| compound | symmetry | functional | remark | result |
|---|---|---|---|---|
| Sb2TeS2 | R3m | r2SCAN and r2SCAN+rVV10 | signs depend on the cell's orientation | electrooptic constant r51 -19.0 pm/V; electrooptic constant r22 -9.90 pm/V; electrooptic constant r33 -9.85 pm/V; electrooptic constant r13 -1.27 pm/V |
| Ag2AlAsS4 | P1 | r2SCAN | signs depend on the cell's orientation | electrooptic constant r22 9.21 pm/V; electrooptic constant r52 -5.63 pm/V; electrooptic constant r63 -5.61 pm/V; electrooptic constant r41 -4.42 pm/V; electrooptic constant r62 4.39 pm/V; electrooptic constant r23 -4.16 pm/V |
| HgCd2S3 | Cc | r2SCAN and r2SCAN+rVV10 | signs depend on the cell's orientation | electrooptic constant r33 8.17 pm/V; electrooptic constant r21 5.49 pm/V; electrooptic constant r62 5.09 pm/V; electrooptic constant r11 -4.81 pm/V; electrooptic constant r23 -4.23 pm/V; electrooptic constant r51 -3.69 pm/V |
| ZnTe | P63mc | r2SCAN and r2SCAN+rVV10 | signs depend on the cell's orientation | electrooptic constant r33 -4.12 pm/V; electrooptic constant r13 1.97 pm/V; electrooptic constant r51 1.94 pm/V |
| ordered BaHf0.75Ti0.25O3 | Amm2 | r2SCAN | signs depend on the cell's orientation | electrooptic constant r51 4.85 pm/V; electrooptic constant r33 3.51 pm/V; electrooptic constant r13 2.23 pm/V; electrooptic constant r42 1.72 pm/V; electrooptic constant r23 1.35 pm/V |
| ordered Ge0.5Si0.5O2 | P3121 | r2SCAN | signs depend on the cell's orientation | electrooptic constant r11 -0.64 pm/V; electrooptic constant r41 -0.20 pm/V |
| KCa4(BO3)3 | Ama2 | r2SCAN | signs depend on the cell's orientation | electrooptic constant r42 1.10 pm/V; electrooptic constant r51 -1.06 pm/V; electrooptic constant r13 -0.59 pm/V; electrooptic constant r23 0.57 pm/V; electrooptic constant r33 -0.31 pm/V |
| chalcopyrite LiGaTe2 | - | r2SCAN and r2SCAN+rVV10 | signs depend on the cell's orientation | electrooptic constant r63 -4.69 pm/V; electrooptic constant r41 -4.38 pm/V |
| SrWN3 | P1 | r2SCAN | signs depend on the cell's orientation | electrooptic constant r41 0.96 pm/V; electrooptic constant r22 -0.95 pm/V; electrooptic constant r63 0.92 pm/V; electrooptic constant r52 0.76 pm/V; electrooptic constant r62 0.66 pm/V; electrooptic constant r21 0.54 pm/V |
| AgInGeSe4 | I-4 | r2SCAN and r2SCAN+rVV10 | signs depend on the cell's orientation | electrooptic constant r41 -5.07 pm/V; electrooptic constant r63 -4.60 pm/V; electrooptic constant r51 2.97 pm/V; electrooptic constant r13 2.61 pm/V |
| ordered BeSiAs0.5P1.5 | C2 | r2SCAN | signs depend on the cell's orientation | electrooptic constant r41 -0.62 pm/V; electrooptic constant r52 -0.58 pm/V; electrooptic constant r12 0.58 pm/V; electrooptic constant r61 0.57 pm/V; electrooptic constant r63 -0.56 pm/V; electrooptic constant r43 -0.54 pm/V |
| MgS | R3m | r2SCAN | signs depend on the cell's orientation | electrooptic constant r33 1.30 pm/V; electrooptic constant r13 -0.31 pm/V; electrooptic constant r51 -0.24 pm/V; electrooptic constant r22 0.05 pm/V |
| ordered ZnSe0.8S0.2 | R3m | r2SCAN | signs depend on the cell's orientation | electrooptic constant r33 2.70 pm/V; electrooptic constant r22 -1.90 pm/V; electrooptic constant r51 -1.30 pm/V; electrooptic constant r13 -1.29 pm/V |
| InGeSbO6 | P42nm | r2SCAN | signs depend on the cell's orientation | electrooptic constant r33 0.22 pm/V; electrooptic constant r13 -0.20 pm/V; electrooptic constant r51 -0.15 pm/V |
| HgCd2SeS2 | Cmc21 | r2SCAN and r2SCAN+rVV10 | signs depend on the cell's orientation | electrooptic constant r33 8.24 pm/V; electrooptic constant r23 -3.94 pm/V; electrooptic constant r42 -3.17 pm/V; electrooptic constant r13 -2.69 pm/V; electrooptic constant r51 -2.69 pm/V |
| CaZn3O4 | Cm | r2SCAN | signs depend on the cell's orientation | electrooptic constant r13 -1.26 pm/V; electrooptic constant r51 -1.20 pm/V; electrooptic constant r33 1.00 pm/V; electrooptic constant r23 -0.89 pm/V; electrooptic constant r62 0.81 pm/V; electrooptic constant r21 0.56 pm/V |